Computed values

r²SCAN+rVV10 gives ScSbSeTe2 in C2/m, #12 a cell volume V of 602.9 Å³, a number of formula units Z of 4 and a volume per atom of 30.14 Å³.

SCAN predicts that strontium iodide (SrI2) in P6_3/mmc, #194 has a cell volume V (6 atoms) of 233.4 Å³.

r²SCAN+rVV10 gives Cs2SiSb2 in Pccn, #56 a cell volume V of 824.0 Å³ and a number of atoms in the cell of 20.

GGA-PBEsol predicts that Ca3Mn2O5 in Immm has a cell volume V of 240.0 Å³ and a number of formula units Z of 2.